According to r2SCAN+rVV10, Li2ZnAt4 [No. 121] has a volume of 37.2 Å³/atom.